At the DFT-HSE06 level, AsBi3Se3 (space group P21/m, monoclinic) shows a cell volume of 433.3 Å³ and a number of formula units Z of 2.